Calculated properties

Calculations on Li at an interstitial site in orthorhombic CsN₂H₅ (#62) with HSE06 yield a donor level (0/1+) above E_v of 3.81 eV and a donor ionization energy (0/1+) of 0.12 eV.
Calculations on F substituting for S in monoclinic IrSiS (#14) with r2SCAN with HSE06 band edges (remark: further charges may be stable) yield a donor level (0/1+) above E_v of 1.38 eV, a donor ionization energy (0/1+) of 0.43 eV, an acceptor ionization energy (1-/0) of 1.61 eV and an acceptor level (1-/0) below E_c of 0.20 eV.
Calculations on Te on Bi's site in Y3BiO3 (C2/m) with HSE06 yield a transition level (1-/1+) above E_v of 0.34 eV and a transition level (1-/1+) below E_c of 0.37 eV.
With r2SCAN with HSE06 band edges, we obtain for interstitial Pt in Li2PtH6 (Fm-3m) (remark: further charges may be stable) a donor level (0/1+) above E_v of 2.51 eV, a donor ionization energy (0/1+) of 1.39 eV, an acceptor ionization energy (1-/0) of 3.66 eV, an acceptor level (1-/0) below E_c of 0.24 eV, a double acceptor level (2-/1-) above E_v of 3.68 eV and a double acceptor level (2-/1-) below E_c of 0.22 eV.
Calculations on Cl on O's site next to Ta on Zr's site in monoclinic ZrO2 (P21/c) with HSE06 yield a transition level (2-/0) above E_v of 5.02 eV and a transition level (2-/0) below E_c of 0.19 eV.
Calculations on N substituting for O in orthorhombic ScVO₄ (scandium vanadium oxide) (#63) (Wyckoff site 8g, x = 0.24, y = 0.98, z = 0.25) with HSE06 yield a donor level (0/1+) above E_v of 1.31 eV, a donor ionization energy (0/1+) of 3.32 eV, an acceptor ionization energy (1-/0) of 2.26 eV and an acceptor level (1-/0) below E_c of 2.36 eV.
Calculations on a Lu interstitial in rhombohedral LuBi₃O₆ (lutetium bismuth oxide) (#148) with HSE06 yield a transition level (1+/3+) above E_v of 2.15 eV and a transition level (1+/3+) below E_c of 1.30 eV.
With DD-RSH-CAM, we obtain for an As interstitial in orpiment (As₂S₃) (#14) (remark: further charges may be stable; From another starting structure this defect rearranged the whole cell, so a lower form exists, its energies are upper limits, and its levels may be wrong) a triple donor level (2+/3+) above E_v of 0.68 eV, a triple donor level (2+/3+) below E_c of 2.35 eV, a double donor level (1+/2+) above E_v of 0.79 eV, a double donor level (1+/2+) below E_c of 2.24 eV, a donor level (0/1+) above E_v of 2.84 eV and a donor ionization energy (0/1+) of 0.19 eV.
With HSE06, we obtain for a Te vacancy defect in trigonal MgGeTeO₆ (#163) (remark: further charges may be stable) a triple donor level (2+/3+) above E_v of 1.60 eV, a triple donor level (2+/3+) below E_c of 3.13 eV, a transition level (0/2+) above E_v of 1.65 eV, a transition level (0/2+) below E_c of 3.08 eV, an acceptor ionization energy (1-/0) of 2.99 eV and an acceptor level (1-/0) below E_c of 1.74 eV.
Calculations on a S antisite on the O site in monoclinic La₃ONS₂ (#12) with HSE06 yield a double donor level (1+/2+) above E_v of 0.02 eV, a double donor level (1+/2+) below E_c of 2.91 eV, a donor level (0/1+) above E_v of 0.51 eV and a donor ionization energy (0/1+) of 2.41 eV.
With HSE06, we obtain for an As interstitial in monoclinic InAsSe₃ (#12) (remark: further charges may be stable) a donor level (0/1+) above E_v of 0.83 eV and a donor ionization energy (0/1+) of 0.05 eV.
With HSE06, we obtain for B on Ga's site next to Ga on As's site in zinc-blende GaAs (F-43m) (remark: B_Ga–Ga_As can rearrange into a lower defect) a donor level (0/1+) above E_v of 0.18 eV, a donor ionization energy (0/1+) of 1.17 eV, an acceptor ionization energy (1-/0) of 0.53 eV and an acceptor level (1-/0) below E_c of 0.82 eV.
With DD-RSH-CAM, we obtain for Li substituting for Cd in brannerite-type V₂CdO₆ (#12) (remark: further charges may be stable) a transition level (1-/1+) above E_v of 1.70 eV and a transition level (1-/1+) below E_c of 2.98 eV.
Calculations on a Zn antisite on the Tb site in orthorhombic CsTbZnSe₃ (cesium terbium zinc selenide) (#63) with r2SCAN+rVV10 with HSE06 band edges (remark: 4f levels left out) yield an acceptor ionization energy (1-/0) of 0.88 eV and an acceptor level (1-/0) below E_c of 2.10 eV.
With r2SCAN with HSE06 band edges, we obtain for Li at an interstitial site in orthorhombic MgSe₂O₅ (#60) (remark: further charges may be stable) a donor level (0/1+) above E_v of 2.86 eV and a donor ionization energy (0/1+) of 1.53 eV.
With HSE06, we obtain for a Be interstitial in tetragonal CdBeS₂ (cadmium beryllium sulfide) (#122) (remark: further charges may be stable) a transition level (0/2+) above E_v of 2.71 eV and a transition level (0/2+) below E_c of 0.82 eV.